With phonons alone in r2SCAN, at 300 K, we obtain for In$_3$ZnBa (I4mm) a r2SCAN electron mean free path at 300 K of 9.4 nm.

Calculations on AgTi2(AsO4)3 (R-3c) with r2SCAN with independent particles and HSE06's gap, at 589 nm yield a refractive-index anisotropy Δn at 589 nm (when below the direct energy gap) of 0.047 and a real part of the refractive index at 589 nm (provided the direct gap exceeds the photon energy) of 1.94.

With GGA-PBEsol, we obtain for Ge$_2$ScBiSeTe$_4$ (Cm) a ρ of 6.301 g/cm³, a mean nearest-neighbor separation of 2.791 Å, an a-axis length of 13.20 Å, a b-axis length of 5.920 Å, a unit cell dimension c of 9.324 Å and a β (conventional cell) of 134.3 deg.

With r2SCAN+U, we obtain for ReCrNa$_2$O$_6$ (Fm$\bar{3}$m) a magnetization of 0.00 T.

Calculations on beta-TaLi$_3$O$_4$ with r²SCAN yield a high-frequency dielectric constant ε$_∞$ (r2SCAN) of 3.57.

Calculations on RbAs (P21/c) with r2SCAN+rVV10 yield an E$_{form}$ of -0.58 eV/atom.

Calculations on LaRu3B2 (P6/mmm) with GGA-PBE yield a ρ of 9.35 g/cm³, a formation energy with respect to competing phases of 30 meV/atom, a cohesive energy per atom of 6.56 eV/atom and a total density of states (TDOS) at E$_F$ of 0.65 per eV per atom.

Calculations on HgTl$_2$F$_6$ (R$\bar{3}$m) with r²SCAN yield a ρ of 6.87 g/cm³ and a cohesive energy per atom of 2.90 eV/atom.

With r²SCAN, we obtain for Cd$_2$LaKO$_4$ (P$\bar{3}$m1) a magnetization M of 0.00 Bohr magnetons per atom.

Calculations on TcFeO$_4$ (C2/m) with r2SCAN+U yield a ρ of 5.73 g/cm³, a formation energy with respect to competing phases of 15 meV/atom and a total density of states (TDOS) at E$_F$ of 0.28 per eV per atom.

With a switching path (energies and Berry phases in r2SCAN), we obtain for CdNaF$_3$ (R3c) an intrinsic coercive electric field E$_c$ of 21.4 MV/cm.

With r²SCAN, we obtain for Hf$_2$CS MAX phase a minimum over directions of the r2SCAN phonon-limited resistivity ρ at 300 K of 12.09 μΩ-cm, a ρ$_{max}$/ρ$_{min}$ over crystal directions in r2SCAN of 2.01, a r2SCAN electron-phonon resistivity at 77 K in the Ziman approximation of 1.70 μΩ-cm, a r2SCAN phonon-limited TCR at 300 K of 0.419 % per K, a r2SCAN Drude scattering time τ at 300 K of 29.0 fs and a Drude plasma frequency calculated with r2SCAN of 3.41 eV.

With r²SCAN, we obtain for BeV$_4$SiSb$_2$ (I4/mcm) (NSP calculation) a ρ of 6.85 g/cm³, a cohesive energy per atom of 4.16 eV/atom and a total density of states (TDOS) at E$_F$ of 0.79 per eV per atom.

With r2SCAN+rVV10, we obtain for MoK$_2$Br$_5$ (P4/mmm) an E$_{form}$ of -1.31 eV/atom.

With r²SCAN, we obtain for SrHF (P$\bar{6}$2m) a volume of 15.0 A^3/atom.

Calculations on SbI$_2$Cl (Immm) (gap: HSE06, wavelength: 589, thickness: 500) with r2SCAN with independent particles and HSE06's gap yield an ε$_∞$ (IPA) of 8.20.